We ran r2SCAN+DMFT at 600 K with a fixed double counting, paramagnetic on WCoBe in No. 74 (double counting: fixed, bands: r2scan, kelvin: 600) and found that its paramagnetic DMFT band gap is 0.0 eV, its DMFT mass enhancement is 1.28, its linear specific-heat coefficient γ (DMFT, per f.u.) is 10.6 mJ/(mol K²), its maximum single-axis long-lived local moment of the paramagnetic phase from DMFT is 0.27 μ_B and its largest DMFT instantaneous local moment m<sub>inst</sub> along the spin quantisation axis is 1.40 μ_B. We ran r2SCAN+DMFT at 600 K, paramagnetic on Sr<sub>3</sub>Tc<sub>4</sub>O<sub>12</sub> in No. 229 (double counting: following, bands: r2scan, kelvin: 600) and found that its paramagnetic DMFT band gap is 0.0 eV, its DMFT persistent local moment is 1.00 μ_B and its DMFT local moment μ<sub>loc</sub> (instantaneous) is 1.98 μ_B. We ran PBEsol+DMFT at 600 K with a fixed double counting, paramagnetic on Ni<sub>4</sub>AlGe<sub>3</sub> in No. 8 and found that its paramagnetic DMFT band gap is 0.0 eV, its DMFT mass enhancement is 1.22, its linear specific-heat coefficient γ (DMFT, per f.u.) is 10.1 mJ/(mol K²), its largest DMFT instantaneous local moment m<sub>inst</sub> along the spin quantisation axis is 0.99 μ_B and its maximum single-axis long-lived local moment of the paramagnetic phase from DMFT is 0.05 μ_B. We ran r2SCAN+DMFT at 600 K with a fixed double counting, paramagnetic on Fe<sub>3</sub>CoAl<sub>4</sub> in No. 123 and found that its paramagnetic DMFT band gap is 0.0 eV, its largest DMFT instantaneous local moment m<sub>inst</sub> along the spin quantisation axis is 1.88 μ_B and its maximum single-axis long-lived local moment of the paramagnetic phase from DMFT is 1.09 μ_B. When ZrMn<sub>6</sub>Sn<sub>6</sub> in No. 191 is calculated with r2SCAN+DMFT at 600 K with a fixed double counting, paramagnetic, the paramagnetic DMFT band gap is 0.0 eV, the largest DMFT instantaneous local moment m<sub>inst</sub> along the spin quantisation axis is 3.22 μ_B and the maximum single-axis long-lived local moment of the paramagnetic phase from DMFT is 2.87 μ_B. We ran PBEsol+DMFT at 600 K with a fixed double counting, paramagnetic on Nb<sub>2</sub>Te in No. 129 and found that its paramagnetic DMFT band gap is 0.0 eV, its DMFT mass enhancement is 1.10, its linear specific-heat coefficient γ (DMFT, per f.u.) is 7.0 mJ/(mol K²), its largest DMFT instantaneous local moment m<sub>inst</sub> along the spin quantisation axis is 1.75 μ_B and its maximum single-axis long-lived local moment of the paramagnetic phase from DMFT is 0.14 μ_B. We ran r2SCAN+DMFT at 600 K with J = 0.57 eV and a fixed double counting, paramagnetic on MgTi<sub>4</sub>Mn<sub>2</sub> in No. 139 (j: 0.57, double counting: fixed, bands: r2scan, kelvin: 600) and found that its paramagnetic DMFT band gap is 0.0 eV, its maximum single-axis long-lived local moment of the paramagnetic phase from DMFT is 1.07 μ_B and its largest DMFT instantaneous local moment m<sub>inst</sub> along the spin quantisation axis is 2.16 μ_B. When Ti<sub>3</sub>SnN in No. 221 (double counting: fixed, bands: pbesol, kelvin: 600) is calculated with PBEsol+DMFT at 600 K with a fixed double counting, paramagnetic, the paramagnetic DMFT band gap is 0.0 eV, the DMFT mass enhancement is 1.43, the linear specific-heat coefficient γ (DMFT, per f.u.) is 43.2 mJ/(mol K²), the maximum single-axis long-lived local moment of the paramagnetic phase from DMFT is 0.42 μ_B and the largest DMFT instantaneous local moment m<sub>inst</sub> along the spin quantisation axis is 1.65 μ_B.